Calculated properties

[LDA+U] Cs2FeF5 in P4/mmm: largest spin moment on one atom = 4.273 μB
[r2SCAN+rVV10] C12H11ClN4O2Pd in C2/m: quadrupole coupling size (Cl) = 3.21 MHz, highest NQR line (Cl) = 1.62 MHz
[r²SCAN] TaNiAl in Amm2: shear modulus = 115 GPa, Young's modulus = 287 GPa, Poisson ratio = 0.25, density = 10.6 g/cm³, hydrostatic bulk modulus = 191 GPa, universal anisotropy index = 0.02
[PBEsol] RbPN2 in I4/mcm: theoretical band gap = 1.2 eV
[r2SCAN+rVV10 with HSE06 band edges] Zr2N2S(0001) on a V2MoO8(010) substrate: valence offset (film less substrate) = 1.64 eV, conduction offset (film less substrate) = 1.13 eV
[r2SCAN+rVV10] ZnSnAs2(110) with a CsF(110) overlayer, coincidence cell 2: work of separation = 0.626 J/m², shortest distance across = 2.06 Å, interface dipole = -2.71 eV
[r²SCAN] Ca2Pt3AgGe4 in P-4m2: states at Fermi level with spin-orbit coupling = 0.38 per eV per atom
[r2SCAN + SOC] lutetium carbodiimide in R-3c, mobile holes (h⁺): highest power factor over relaxation time (300 K) = 25 ×10¹⁰ W/(m K² s), highest power factor over relaxation time (600 K) = 36 ×10¹⁰ W/(m K² s), highest power factor over relaxation time (900 K) = 38 ×10¹⁰ W/(m K² s)
[HSE06] LiPmTe2 in R-3m (remark: 4f levels left out): theoretical band gap = 1.3 eV
[r²SCAN] (010) Sn2Ge surface in C2/m: surface energy = 0.8 J/m2
[PBEsol] AlGaSi2O6 in P31m: static dielectric constant = 8
[r²SCAN] (010) Ho(TeO3)Cl surface in Pnma, O termination above HoTeOCl: outer atoms move out from slab middle (O) = 0.05 Å
[HSE06] Rb2PdF4 in P4/mmm: theoretical band gap = 3.8 eV
[HSE06] Sr2RhIr3Sn4 in P-4m2: theoretical band gap = 0.0 eV
[r2SCAN+rVV10 with HSE06 band edges] ML InSe contacted by Pd(110) (remark: this method failed a lab check: a barrier's change between two contacts, against spectra): electron barrier = 0.667 eV, hole barrier = 1.745 eV
[r²SCAN] Y3InO in P63/mmc: bulk modulus = 73 GPa